Computed values

S3Sb4 in Pnma by HSE06+D3 (remark: relaxed again to an a axis 6% shorter than its try's, with a line 95% as strong at 280 cm⁻¹) → wavenumber of the most intense infrared band (HSE06) 336 cm^-1